Calculated properties

SrAg2Al2 (P4/nmm)
functional: r²SCAN
ρ × λ (worst axis): 23.1 ×10⁻¹⁶ Ω m²

CaBe2Ge2-type CeNi2As2
functional: r²SCAN
root-mean-square displacement of Ce along one axis at 298 K: 0.077 Å
root-mean-square displacement of Ni along one axis at 298 K: 0.102 Å
root-mean-square displacement of As along one axis at 298 K: 0.081 Å

RbMn3Sb5 (P6/mmm)
functional: r²SCAN+rVV10
magnitude of the spin contribution to the manganese magnetic moment in the presence of SOC: 3.22 μ_B

C2H8CdN4O8Re2S2 (P-1)
functional: HSE
calculated energy band gap: 4.03 eV

K2Mg3Br8 (C2/m)
functional: r²SCAN+rVV10
calculated minimum direct energy gap: 4.76 eV

antiferroelectric PbZrO3(001)/orthorhombic perovskite BaTiO3(010) interface
functional: r²SCAN+rVV10
W_sep: 1.21 J/m^2
minimum atom–atom distance between film and substrate: 2.10 Å
interface dipole: 0.84 eV

K2CdO2 (Pbcn)
functional: r²SCAN
dω/dP of the highest-frequency phonon: 9.2 cm-1/GPa
Grüneisen parameter γi of the highest-wavenumber mode: 0.94
minimum Grüneisen coefficient of vibrational modes with wavenumbers of at least 50 cm-1: -0.9
K0: 46 GPa

BaCaMnO4 (I4mm)
functional: r²SCAN
remark: doubtful
hole effective mass (harmonic mean over directions): 1.361 m_0

LaZrGe3 (P63/mmc)
functional: r²SCAN
closest Ge–Ge contact distance: 2.52 Å
closest Zr–Ge contact distance: 2.74 Å
closest La–Ge contact distance: 3.25 Å

Zr6Cu5Al (Immm)
functional: r²SCAN
net magnetic moment μ: 0.29 μB/atom

CsVOBrCl3 (P1), +2% biaxial strain in the (100) plane, other dimensions held
functional: N12-SX
calculated direct band gap: 2.244 eV

SiSSe (P21/c), +2% uniaxial strain along [001], other dimensions held
functional: rev-vdW-DF2
median of the optical transition energies: 5.931 eV
E_strain: 1.705 meV per atom
uniaxial stress (tension positive): 1.193 GPa

Ir2InSn (P4/mmm)
functional: r²SCAN
crystal density: 15.17 g/cm³
average nearest-neighbor distance: 2.823 Å
a-axis lattice constant: 4.302 Å
c-axis length: 3.656 Å
Ir-site bond length averaged over the 12 nearest neighbours: 2.896 Å

Sr3Ga4O9 (P-1), Ga self-interstitial (Ga_i)
functional: r²SCAN with HSE06 band edges
remark: further charges may be stable
emission bandwidth at 300 K for electron capture by a center of charge +2: 0.64 eV

NbVI6 (P-31m), -0.75% uniaxial strain along [11-20]
functional: PBEsol+DMFT
largest long-lived d-shell local moment in the paramagnetic state: 2.855 μ_B
maximum instantaneous local moment of a d shell: 3.051 μ_B

PtAlIn (P4/nmm), +2.25% uniaxial strain along [100], other dimensions held
functional: r²SCAN
density of states N(E) averaged over approximately EF ± 0.2 eV: 0.377 states/eV per atom
E_strain: 5.407 meV per atom
uniaxial stress (tension positive): 3.784 GPa